Simulation summary

- orthorhombic Mo12Al3Si (space group Pmmm): r²SCAN formation energy relative to the convex hull 1 meV/atom, energy of cohesion 5.47 eV per atom, Fermi-level density of states 0.50 per eV per atom, bare linear specific-heat coefficient γb 18.7 mJ/(mol K²), crystal density 8.73 g cm⁻³
- trigonal ordered ZnGa1.75Al0.25 (space group P-3m1): r²SCAN formation energy relative to the convex hull 94 meV/atom, energy of cohesion 2.35 eV per atom, Fermi-level density of states 0.31 per eV per atom, bare linear specific-heat coefficient γb 2.19 mJ/(mol K²), crystal density 6.41 g cm⁻³
- orthorhombic InTa2Se2S2 (space group Imm2): r²SCAN formation energy relative to the convex hull 10 meV/atom, energy of cohesion 5.16 eV per atom, Fermi-level density of states 0.34 per eV per atom, bare linear specific-heat coefficient γb 5.53 mJ/(mol K²), crystal density 7.17 g cm⁻³, formation enthalpy with spin-orbit coupling -0.973 eV per atom
- tetragonal Sr2Pt4InAs3 (space group P-4m2): r²SCAN formation energy relative to the convex hull 131 meV/atom, energy of cohesion 4.54 eV per atom, Fermi-level density of states 0.53 per eV per atom, bare linear specific-heat coefficient γb 12.6 mJ/(mol K²), crystal density 10.41 g cm⁻³, formation enthalpy with spin-orbit coupling -0.784 eV per atom
- orthorhombic Sr6CuAu2 (space group Pnnm): r²SCAN formation energy relative to the convex hull 45 meV/atom, energy of cohesion 2.76 eV per atom, Fermi-level density of states 0.58 per eV per atom, bare linear specific-heat coefficient γb 12.33 mJ/(mol K²), crystal density 4.38 g cm⁻³, formation enthalpy with spin-orbit coupling -0.371 eV per atom
- rhombohedral InSn2Bi (space group R3m): r2SCAN+rVV10 formation energy relative to the convex hull 127 meV/atom, energy of cohesion 2.92 eV per atom, Fermi-level density of states 0.44 per eV per atom, bare linear specific-heat coefficient γb 4.20 mJ/(mol K²), crystal density 7.67 g cm⁻³, formation enthalpy with spin-orbit coupling 0.113 eV per atom
- tetragonal Ba2Au4SnSb3 (space group P-4m2): r2SCAN+rVV10 formation energy relative to the convex hull 7 meV/atom, energy of cohesion 3.83 eV per atom, Fermi-level density of states 0.28 per eV per atom, bare linear specific-heat coefficient γb 6.5 mJ/(mol K²), crystal density 9.80 g cm⁻³, formation enthalpy with spin-orbit coupling -0.676 eV per atom
- Ni2MnIrO8 (space group Cmmm): r2SCAN+U formation energy relative to the convex hull 98 meV/atom, Fermi-level density of states 0.33 per eV per atom, bare linear specific-heat coefficient γb 9.2 mJ/(mol K²), crystal density 6.84 g cm⁻³, formation enthalpy with spin-orbit coupling -1.101 eV per atom
- CrMn3Co4 (space group I4/mmm): r²SCAN formation energy relative to the convex hull 95 meV/atom, energy of cohesion 4.07 eV per atom, Fermi-level density of states 0.49 per eV per atom, bare linear specific-heat coefficient γb 9.12 mJ/(mol K²), crystal density 7.92 g cm⁻³
- monoclinic Ag3Bi2SnSe6 (space group C2/m): r²SCAN formation energy relative to the convex hull 14 meV/atom, energy of cohesion 2.95 eV per atom, Fermi-level density of states 0.19 per eV per atom, bare linear specific-heat coefficient γb 5.5 mJ/(mol K²), crystal density 7.61 g cm⁻³, formation enthalpy with spin-orbit coupling -0.273 eV per atom
- orthorhombic CuZnRuO4 (space group Imma): r²SCAN formation energy relative to the convex hull 51 meV/atom, energy of cohesion 4.44 eV per atom, Fermi-level density of states 0.21 per eV per atom, bare linear specific-heat coefficient γb 3.36 mJ/(mol K²), crystal density 6.39 g cm⁻³
- tetragonal TaNiIrAl (space group I-4m2): r²SCAN formation energy relative to the convex hull 55 meV/atom, energy of cohesion 6.48 eV per atom, Fermi-level density of states 0.08 per eV per atom, bare linear specific-heat coefficient γb 0.76 mJ/(mol K²), crystal density 13.36 g cm⁻³, formation enthalpy with spin-orbit coupling -0.654 eV per atom
- tetragonal ordered Pd3Ga0.75Al0.25 (space group P4/mmm): r²SCAN formation energy relative to the convex hull 60 meV/atom, energy of cohesion 4.32 eV per atom, Fermi-level density of states 0.79 per eV per atom, bare linear specific-heat coefficient γb 7.48 mJ/(mol K²), crystal density 10.74 g cm⁻³
- tetragonal Mg4AuIn2 (space group I4/mmm): r²SCAN formation energy relative to the convex hull 9 meV/atom, energy of cohesion 2.44 eV per atom, Fermi-level density of states 0.32 per eV per atom, bare linear specific-heat coefficient γb 5.25 mJ/(mol K²), crystal density 5.60 g cm⁻³, formation enthalpy with spin-orbit coupling -0.297 eV per atom
- rhombohedral La3Co2Ni7 (space group R-3m): r²SCAN formation energy relative to the convex hull 59 meV/atom, energy of cohesion 4.66 eV per atom, Fermi-level density of states 0.84 per eV per atom, bare linear specific-heat coefficient γb 23.8 mJ/(mol K²), crystal density 8.64 g cm⁻³
- monoclinic Sc4CBr4Cl (space group C2/m): r2SCAN+rVV10 formation energy relative to the convex hull 9 meV/atom, energy of cohesion 4.88 eV per atom, Fermi-level density of states 0.41 per eV per atom, bare linear specific-heat coefficient γb 9.7 mJ/(mol K²), crystal density 4.22 g cm⁻³
- monoclinic Zr4CS5 (space group C2/m): r²SCAN formation energy relative to the convex hull 44 meV/atom, energy of cohesion 6.18 eV per atom, Fermi-level density of states 0.34 per eV per atom, bare linear specific-heat coefficient γb 7.9 mJ/(mol K²), crystal density 4.58 g cm⁻³
- tetragonal Ca8Y (space group I4/mmm): r²SCAN formation energy relative to the convex hull 52 meV/atom, energy of cohesion 2.26 eV per atom, Fermi-level density of states 1.16 per eV per atom, bare linear specific-heat coefficient γb 24.66 mJ/(mol K²), crystal density 1.81 g cm⁻³
- tetragonal ScIn8 (space group I4/mmm): r²SCAN formation energy relative to the convex hull 90 meV/atom, energy of cohesion 2.67 eV per atom, Fermi-level density of states 0.53 per eV per atom, bare linear specific-heat coefficient γb 11.34 mJ/(mol K²), crystal density 7.17 g cm⁻³
- trigonal BaLaIr (space group P-3m1): r2SCAN+rVV10 formation energy relative to the convex hull 60 meV/atom, energy of cohesion 5.13 eV per atom, Fermi-level density of states 0.63 per eV per atom, bare linear specific-heat coefficient γb 4.47 mJ/(mol K²), crystal density 6.74 g cm⁻³, formation enthalpy with spin-orbit coupling -0.417 eV per atom
- trigonal HfMo3Mn8 (space group P3m1): r²SCAN formation energy relative to the convex hull 73 meV/atom, energy of cohesion 4.07 eV per atom, Fermi-level density of states 0.69 per eV per atom, bare linear specific-heat coefficient γb 19.4 mJ/(mol K²), crystal density 8.83 g cm⁻³, formation enthalpy with spin-orbit coupling 0.023 eV per atom
- Ti3MoZn (space group Cmcm): r²SCAN formation energy relative to the convex hull 29 meV/atom, energy of cohesion 4.37 eV per atom, Fermi-level density of states 0.75 per eV per atom, bare linear specific-heat coefficient γb 8.80 mJ/(mol K²), crystal density 6.42 g cm⁻³
- SrLaAg2 (space group Amm2): r²SCAN formation energy relative to the convex hull 33 meV/atom, energy of cohesion 3.11 eV per atom, Fermi-level density of states 0.75 per eV per atom, bare linear specific-heat coefficient γb 7.04 mJ/(mol K²), crystal density 6.15 g cm⁻³
- hexagonal BaCu2 (space group P6/mmm): r²SCAN formation energy relative to the convex hull 42 meV/atom, energy of cohesion 3.26 eV per atom, Fermi-level density of states 0.44 per eV per atom, bare linear specific-heat coefficient γb 3.09 mJ/(mol K²), crystal density 5.96 g cm⁻³
- Y5PdSb2 (space group Pnma): r2SCAN+rVV10 formation energy relative to the convex hull 0.0 meV/atom, energy of cohesion 4.94 eV per atom, Fermi-level density of states 0.55 per eV per atom, bare linear specific-heat coefficient γb 10.32 mJ/(mol K²), crystal density 6.09 g cm⁻³, formation enthalpy with spin-orbit coupling -0.974 eV per atom
- D022 TiAl3 (space group I4/mmm): r²SCAN formation energy relative to the convex hull 10 meV/atom, energy of cohesion 4.30 eV per atom, Fermi-level density of states 0.39 per eV per atom, bare linear specific-heat coefficient γb 3.72 mJ/(mol K²), crystal density 3.42 g cm⁻³; vs lab value: density 3.4 g/cm³
- hexagonal Ba3Sr3Ag2In (space group P-62m): r²SCAN formation energy relative to the convex hull 51 meV/atom, energy of cohesion 2.42 eV per atom, Fermi-level density of states 0.96 per eV per atom, bare linear specific-heat coefficient γb 20.34 mJ/(mol K²), crystal density 4.50 g cm⁻³
- tetragonal ZrPt5Al (space group P4/mmm): r²SCAN formation energy relative to the convex hull 13 meV/atom, energy of cohesion 6.40 eV per atom, Fermi-level density of states 0.27 per eV per atom, bare linear specific-heat coefficient γb 4.41 mJ/(mol K²), crystal density 15.97 g cm⁻³, formation enthalpy with spin-orbit coupling -0.972 eV per atom
- monoclinic Na3Mn2UTe6 (space group C2/m): r2SCAN+rVV10 formation energy relative to the convex hull 21 meV/atom, energy of cohesion 3.49 eV per atom, Fermi-level density of states 0.11 per eV per atom, bare linear specific-heat coefficient γb 3.1 mJ/(mol K²), crystal density 5.71 g cm⁻³, formation enthalpy with spin-orbit coupling -0.885 eV per atom
- TbAl4 (space group Imma): r²SCAN formation energy relative to the convex hull 13 meV/atom, Fermi-level density of states 0.25 per eV per atom, bare linear specific-heat coefficient γb 3.00 mJ/(mol K²), crystal density 4.70 g cm⁻³; vs lab value: TbAl4 (phase not stated): density 4.661 g/cm³ (X-ray density)
- CuIn3 (space group P21/m): r²SCAN formation energy relative to the convex hull 75 meV/atom, energy of cohesion 2.76 eV per atom, Fermi-level density of states 0.39 per eV per atom, bare linear specific-heat coefficient γb 3.64 mJ/(mol K²), crystal density 7.86 g cm⁻³
- GaCr3Te6 (space group P3m1): r2SCAN+rVV10 formation energy relative to the convex hull 16 meV/atom, energy of cohesion 3.35 eV per atom, Fermi-level density of states 0.24 per eV per atom, bare linear specific-heat coefficient γb 5.6 mJ/(mol K²), crystal density 6.04 g cm⁻³, formation enthalpy with spin-orbit coupling -0.418 eV per atom